NiTiCl6 (P-31m)
functional: r²SCAN+rVV10
unit cell volume (Z = 1): 184.3 Å³

MnRuGa3 (P-4c2)
functional: PBE
unit cell volume: 322.8 Å³
number of formula units Z: 4

orthorhombic VInO4
functional: rVV10
unit cell volume: 336.0 Å³
number of atoms in the cell: 24

Au2Ag3Mg (R32)
functional: r2SCAN
unit cell volume (hexagonal axes): 312.8 Å³
number of atoms in the cell: 18

VSn2 (P6222)
functional: MACE-MPA-0 (machine-learned potential)
unit cell volume: 179.4 Å³
number of formula units Z: 3
volume per atom: 19.94 Å³

In3Cu2 (P-3m1)
functional: MACE-MPA-0 (machine-learned potential)
unit cell volume (Z = 1): 101.0 Å³

SnAuAg (R-3m)
functional: r2SCAN
unit cell volume (hexagonal axes): 391.9 Å³
number of formula units Z: 6
volume per atom: 21.77 Å³

ZrTiSi2O8 (Immm)
functional: r2SCAN
unit cell volume (24 atoms): 232.8 Å³

orthorhombic BaH2
functional: PBEsol
unit cell volume: 210.5 Å³
number of atoms in the cell: 12

Ti4Rb2O9 (C2/m)
functional: r²SCAN+rVV10
unit cell volume (60 atoms): 823.8 Å³

Mg2Cd4S3Se3 (P-3m1)
functional: PBE
unit cell volume (Z = 1): 254.9 Å³
volume per atom: 21.24 Å³

In5N2P2As (R3m)
functional: PET-MAD-S 1.6 (machine-learned potential)
unit cell volume (hexagonal axes): 653.6 Å³
number of atoms in the cell: 30

Sn5S2SeTe2 (I4mm)
functional: LAK
unit cell volume: 638.5 Å³
number of formula units Z: 2

AuV (P4/mmm)
functional: PBEsol
unit cell volume (Z = 1): 29.68 Å³
volume per atom: 14.84 Å³

CdAgAsS4 (I-4)
functional: PET-OMat-S+D3(BJ) (machine-learned potential)
unit cell volume (Z = 2): 341.8 Å³

Ru2N (R-3m)
functional: MACE-MPA-0 (machine-learned potential)
unit cell volume (hexagonal axes, 9 atoms): 101.2 Å³

Cu4SrBaO4 (I-4m2)
functional: r2SCAN
unit cell volume (20 atoms): 311.6 Å³
volume per atom: 15.58 Å³

Cd5SSe2Te2 (R3m)
functional: PBEsol
remark: doubtful
unit cell volume (hexagonal axes): 706.9 Å³
number of formula units Z: 3
volume per atom: 23.56 Å³

WMoTa10 (C2/m)
functional: EAM (force field)
unit cell volume: 421.6 Å³
number of formula units Z: 2
volume per atom: 17.57 Å³

Ba2YTaO6 (Fm-3m)
functional: CHGNet 0.3.0 (machine-learned potential)
unit cell volume (Z = 4): 623.4 Å³

ScIn3O6 (R32)
functional: PBEsol
unit cell volume (hexagonal axes): 743.5 Å³
number of atoms in the cell: 60
volume per atom: 12.39 Å³

AlGa2ScN4 (I-4)
functional: LDA
unit cell volume (16 atoms): 185.4 Å³

PtPd5Ba8 (I-4)
functional: r2SCAN
unit cell volume (Z = 2): 937.4 Å³

WVNb (P-3m1)
functional: TM
unit cell volume (Z = 2): 93.64 Å³
volume per atom: 15.61 Å³

CoAgCu (P3m1)
functional: optB88-vdW
unit cell volume (3 atoms): 41.11 Å³

CdSrOTe (Cmcm)
functional: PBE
unit cell volume: 402.7 Å³
number of atoms in the cell: 16

BaLa5S8 (I-4)
functional: PET-OMat-S (machine-learned potential)
unit cell volume: 693.0 Å³
number of atoms in the cell: 28

CaBeSiO4 (Cc)
functional: PBE
unit cell volume: 317.2 Å³
number of formula units Z: 4

ZnSiN2 (R3m)
functional: r2SCAN
unit cell volume (hexagonal axes): 125.8 Å³
number of atoms in the cell: 12

3R-NbS2 (R3m)
functional: HSE06+D3(BJ)
unit cell volume (hexagonal axes, 9 atoms): 162.6 Å³

IrCrTe (Cmcm)
functional: r²SCAN+D3(BJ)
unit cell volume (Z = 4): 238.6 Å³

InAl2Sb2As (P3m1)
functional: SevenNet-l3i5 (machine-learned potential)
unit cell volume: 180.7 Å³
number of formula units Z: 1
volume per atom: 30.12 Å³